{"compound": "amorphous Al36B25Si22Ge17 oxide", "method": "r2SCAN+rVV10", "remark": "a learned potential made the glass", "mean Born charge (Al) [e]": 2.75, "mean Born charge (B) [e]": 2.18, "mean Born charge (Ge) [e]": 3.19, "mean Born charge (O) [e]": -1.64, "mean Born charge (Si) [e]": 3.17}
{"compound": "Ge₂₁Si₆Sb₂₈Te₄₅ glass (at.%)", "method": "r2SCAN+rVV10", "remark": "a learned potential made the glass", "mean Born charge (Ge) [e]": 1.58, "mean Born charge (Sb) [e]": 1.64, "mean Born charge (Si) [e]": 1.55, "mean Born charge (Te) [e]": -1.95}